At the r2SCAN meta-GGA level, TlMn3S6 in P-3m1, No. 164 shows a bulk modulus of 30 GPa.
According to r2SCAN meta-GGA, NiPdCu6Be in I4mm, No. 107 has a bulk modulus of 171 GPa.
According to r2SCAN+rVV10, LaYTe3 in Cmcm, No. 63 has a bulk modulus of 53 GPa.
At the r2SCAN meta-GGA level, ScTaN2 in P63/mmc, No. 194 shows a bulk modulus of 293 GPa.